Computed values

r2SCAN+rVV10 shifted to the HSE06 gap gives monoclinic yttrium selenide (YSe<sub>3</sub>) (C2, no. 5) a calculated energy difference ΔE (absorption onset minus band gap) of 0.42 eV, a direct absorption onset at α = 10 μm⁻¹ of 2.38 eV, an α at 589 nm (direct transitions only) of 2.6 per μm and an ideal solar cell efficiency for a 0.5 μm thick absorber with direct absorption only of 18.0 %.
r2SCAN+U predicts that rhombohedral BaFe<sub>2</sub>Nb<sub>2</sub>(PO<sub>4</sub>)<sub>6</sub> (R3, no. 146) has a P–O nearest-neighbor distance of 1.50 Å, a Fe–O nearest-neighbor distance of 1.92 Å, a Nb–O nearest-neighbor distance of 1.94 Å and a Ba–O nearest-neighbor distance of 2.66 Å.
r2SCAN predicts that monoclinic tantalum sulfide (Ta<sub>6</sub>S) (C2/c, no. 15) has a zz component of the S electric-field-gradient tensor in its principal axis system of 1.32 ×10²¹ V/m², a η of the EFG at S of 0.68, a magnitude of C<sub>Q</sub>(S) of 2.22 MHz and a highest S NQR frequency of 1.19 MHz.
r2SCAN gives monoclinic GdMoO<sub>4</sub>F (P2<sub>1</sub>/c, no. 14) a dE_g/dP of 4.5 meV/GPa, a calculated hydrostatic deformation potential of the gap (dE_g/dlnV) of -0.39 eV, a calculated logarithmic volume derivative of the minimum direct bandgap of -0.41 eV, a d(log moment)/d(log volume) of 0.01 and an inverse volume compressibility of 85.8 GPa.
r2SCAN predicts that triclinic Cu<sub>2</sub>InAlTe<sub>2</sub>Se<sub>2</sub> (P1, no. 1) has a lowest zone-center optical phonon frequency (negative if imaginary) of 58.51 cm^-1.
r2SCAN + SOC gives electrons in CaZnSbF (P4/nmm) (remark: The undoped crystal's own electrons and holes change the coefficient by 10 μV/K or more up to 10¹⁸ per cm³ at 600 K and up to 10¹⁹ at 900 K, and the second set's often at heavier doping and lower temperature too. Those values hang on the gap, and on giving electrons and holes the same relaxation time. r2SCAN usually makes a gap too narrow. HSE06 gives these bands a gap of 0.76 eV) a Seebeck coefficient at room temperature and a carrier concentration of 1e+18 cm⁻³ of -376 uV/K, a Seebeck coefficient at room temperature and a carrier concentration of 1e+19 cm⁻³ of -189 uV/K and a Seebeck coefficient at room temperature and a carrier concentration of 1e+20 cm⁻³ of -44 uV/K.
r2SCAN predicts that Y3Pt4Ga7 (C2/m) has a real relative permittivity (n² − k²) at 633 nm of -7.1 and an imaginary part of the dielectric function at 633 nm of 20.
HSE06 predicts that rhombohedral silver cadmium chloride (Ag<sub>4</sub>CdCl<sub>8</sub>) (R-3, no. 148) has a calculated single-spin-channel band gap of 3.18 eV.
r2SCAN+U gives monoclinic calcium tungsten oxide (CaW<sub>3</sub>O<sub>9</sub>) (P2<sub>1</sub>/m, no. 11) a saturation magnetization of 0.14 T and a P(E<sub>F</sub>) of 97 %.
r2SCAN predicts that tetragonal aluminum chromium rhodium oxide (AlCrRhO<sub>6</sub>) (P4<sub>2</sub>nm, no. 102) (at 300 K) has a median phonon mean free path for heat conduction of 68 nm, a median speed of heat-carrying phonons of 4.5 km s⁻¹ and a median relaxation time of heat-carrying phonons of 12 ps.
r2SCAN predicts that Ba3Ca5 (R-3m) has a smallest calcium–calcium separation d<sub>min</sub> of 3.97 Å and a smallest barium–barium separation d<sub>min</sub> of 4.15 Å.
r2SCAN + SOC predicts that tetragonal MnCoGa<sub>2</sub> intermetallic (I4/mmm, no. 139) has a m<sub>L</sub>(Mn) with spins along the c direction of 0.013 μ_B, a m<sub>L</sub>(Co) with spins along the c direction of 0.050 μ_B, a Mn orbital moment for magnetization along the a axis of 0.011 μ_B and a Co orbital moment for magnetization along the a axis of 0.063 μ_B.
r2SCAN gives hexagonal lanthanum germanide (La<sub>7</sub>Ge<sub>3</sub>) (P6<sub>3</sub>mc, no. 186) a 4p orbital population per Ge atom (occupied states) of 3.0 and a normalized first moment of the occupied Ge 4p projected density of states about E<sub>F</sub> of -1.78 eV.
r2SCAN + SOC gives holes in cubic yttrium carbide (Y<sub>2</sub>C<sub>3</sub>) (I-43d, no. 220) (remark: The undoped crystal's own electrons and holes change the coefficient by 10 μV/K or more up to 10²¹ per cm³ at 300 K, up to 10²¹ at 600 K and up to 10²¹ at 900 K, and the second set's often at heavier doping and lower temperature too. Those values, of which some even have their sign reversed, hang on the overlap, and on giving electrons and holes the same relaxation time. r2SCAN can close a real gap. HSE06 gives these bands no gap) a Seebeck coefficient at 900 K and a carrier concentration of 1e+18 cm⁻³ of -20 uV/K, a Seebeck coefficient at 900 K and a carrier concentration of 1e+19 cm⁻³ of -20 uV/K, a Seebeck coefficient at 900 K and a carrier concentration of 1e+20 cm⁻³ of -17 uV/K and a Seebeck coefficient at 900 K and a carrier concentration of 1e+21 cm⁻³ of 6 uV/K.
r2SCAN gives Hf2Mo4Ga3C3 (C2/c) an average QTAIM atomic volume of Hf of 13.4 Å³, an average QTAIM atomic volume of Mo of 14.1 Å³, an average QTAIM atomic volume of Ga of 18.0 Å³ and an average QTAIM atomic volume of C of 10.3 Å³.
r2SCAN predicts that monoclinic Ba<sub>7</sub>Sr<sub>5</sub> intermetallic (C2/m, no. 12) has a smallest barium–barium separation d<sub>min</sub> of 4.25 Å, a Ba–Sr nearest-neighbor distance of 4.25 Å and a smallest strontium–strontium separation d<sub>min</sub> of 4.25 Å.
r2SCAN gives tetragonal IrPd<sub>2</sub>Pt intermetallic (P4mm, no. 99) an E<sub>f</sub> of 0.1 eV/atom.
r2SCAN+rVV10 gives Cs3Ca2CuCl9 (C2/m) a saturation magnetization of 0.027 T.
r2SCAN shifted to the HSE06 gap gives monoclinic CaZnTeO<sub>5</sub> (C2/c, no. 15) a static refractive index n(0) of 1.85, an ε<sub>inf</sub> of 3.40, a 589 nm refractive index of 1.88, a long-wavelength Δn of 0.039, a birefringence at 589 nm of 0.039 and a ν<sub>d</sub> of 35.
r2SCAN+rVV10 predicts that orthorhombic OsI2F2 (Cmmm) has an E_above_hull of 0.0 meV atom⁻¹, an energy of cohesion of 3.61 eV/atom, a ρ of 6.86 g/cm3 and a ΔE<sub>f</sub> with SOC of -0.949 eV/atom.
derived from AFQMC on cohesion (with the RPA's size correction) predicts that α-Al2O3 (R-3c) has a correlation energy contribution to cohesion of 1.92 eV/atom.
r2SCAN predicts that the (010) surface of RbSbBrF3 (P-1) (ending in F over Sb, from the bulk band edges) has an E<sub>vac</sub> − E<sub>CBM</sub> of 2.0 eV.
vdW-DF3-opt1 gives the (001) face of orthorhombic lithium oxide (LiO<sub>2</sub>) (Pbca, no. 61) (3.7 Å film) a VBM depth below vacuum of 6.3 eV.
HSE06 predicts that CsRbMnCl4Br2 (I-4m2) (on the lattice of CsKMnCl4Br2) has a mean nearest-neighbour distance of 2.628 Å and an average distance from the Rb site to its 12 nearest neighbors of 3.672 Å.